First-principles data

BaMgSi (space group P4/nmm, #129) by r²SCAN => energy above hull 0.0 meV/atom, cohesive energy 3.28 eV/atom, states at Fermi level 0.08 per eV per atom, unenhanced Sommerfeld coefficient 0.60 mJ/(mol K²), density 3.70 g/cm³ [expt.: density 3.81 g/cm³ (anti-PbFCl type, directly measured density)]
Al3Ba4Zn (space group Pmm2, #25) by r²SCAN => energy above hull 53 meV/atom, cohesive energy 2.75 eV/atom, states at Fermi level 0.77 per eV per atom, unenhanced Sommerfeld coefficient 14.56 mJ/(mol K²), density 3.91 g/cm³
AlCo4GaMn2 (space group P4/mmm, #123) by r²SCAN => energy above hull 7 meV/atom, cohesive energy 4.26 eV/atom, states at Fermi level 0.52 per eV per atom, unenhanced Sommerfeld coefficient 9.76 mJ/(mol K²), density 8.06 g/cm³
Ba3CaPt (space group Pm-3m, #221) by r²SCAN => energy above hull 62 meV/atom, cohesive energy 3.20 eV/atom, states at Fermi level 0.64 per eV per atom, unenhanced Sommerfeld coefficient 7.55 mJ/(mol K²), density 4.33 g/cm³, formation energy with spin-orbit coupling -0.393 eV/atom
CuIn3Pt2Sc3 (space group P-62m, #189) by r²SCAN => energy above hull 0.0 meV/atom, cohesive energy 4.72 eV/atom, states at Fermi level 0.38 per eV per atom, unenhanced Sommerfeld coefficient 8.19 mJ/(mol K²), density 9.15 g/cm³, formation energy with spin-orbit coupling -0.875 eV/atom
Al2MgPd9 (space group P4/mmm, #123) by r²SCAN => energy above hull 37 meV/atom, cohesive energy 4.37 eV/atom, states at Fermi level 0.83 per eV per atom, unenhanced Sommerfeld coefficient 23.4 mJ/(mol K²), density 9.73 g/cm³
Al2CGa (space group P63/mmc, #194) by r²SCAN => energy above hull 80 meV/atom, cohesive energy 4.46 eV/atom, states at Fermi level 0.15 per eV per atom, unenhanced Sommerfeld coefficient 1.40 mJ/(mol K²), density 4.22 g/cm³
PPtZr (space group P-6m2, #187) by r²SCAN => energy above hull 61 meV/atom, cohesive energy 6.14 eV/atom, states at Fermi level 0.57 per eV per atom, unenhanced Sommerfeld coefficient 4.05 mJ/(mol K²), density 10.33 g/cm³, formation energy with spin-orbit coupling -1.214 eV/atom
La8Ir3AuTe4 (space group R-3m) by r2SCAN+rVV10 => energy above hull 43 meV/atom, cohesive energy 5.70 eV/atom, states at Fermi level 0.75 per eV per atom, unenhanced Sommerfeld coefficient 28.2 mJ/(mol K²), density 8.15 g/cm³, formation energy with spin-orbit coupling -1.281 eV/atom
La2AgTe4 (space group P21/m) by r2SCAN+rVV10 => energy above hull 69 meV/atom, cohesive energy 4.43 eV/atom, states at Fermi level 0.11 per eV per atom, unenhanced Sommerfeld coefficient 1.75 mJ/(mol K²), density 6.79 g/cm³, formation energy with spin-orbit coupling -1.332 eV/atom
P3Sr4 (space group I-43d, #220) by r2SCAN+rVV10 => energy above hull 55 meV/atom, cohesive energy 3.87 eV/atom, states at Fermi level 0.93 per eV per atom, unenhanced Sommerfeld coefficient 15.33 mJ/(mol K²), density 3.76 g/cm³
PdPtZnZr (space group F-43m, #216) by r²SCAN => energy above hull 83 meV/atom, cohesive energy 5.05 eV/atom, states at Fermi level 0.54 per eV per atom, unenhanced Sommerfeld coefficient 5.12 mJ/(mol K²), density 11.6 g/cm³, formation energy with spin-orbit coupling -0.807 eV/atom
Ta3Zr4 (space group P6/mmm, #191) by r²SCAN => energy above hull 118 meV/atom, cohesive energy 6.55 eV/atom, states at Fermi level 1.29 per eV per atom, unenhanced Sommerfeld coefficient 21.28 mJ/(mol K²), density 10.26 g/cm³, formation energy with spin-orbit coupling 0.111 eV/atom
Ga3Sc5Y (space group P63/mcm, #193) by r²SCAN => energy above hull 44 meV/atom, cohesive energy 4.15 eV/atom, states at Fermi level 0.85 per eV per atom, unenhanced Sommerfeld coefficient 18.00 mJ/(mol K²), density 4.54 g/cm³
AlCo2Ge (space group P4/mmm, #123) by r²SCAN => energy above hull 77 meV/atom, cohesive energy 4.47 eV/atom, states at Fermi level 0.29 per eV per atom, unenhanced Sommerfeld coefficient 2.68 mJ/(mol K²), density 7.77 g/cm³
Zn5GaAl2 (space group Pbam) by r²SCAN => energy above hull 52 meV/atom, cohesive energy 2.12 eV/atom, states at Fermi level 0.28 per eV per atom, unenhanced Sommerfeld coefficient 5.36 mJ/(mol K²), density 6.16 g/cm³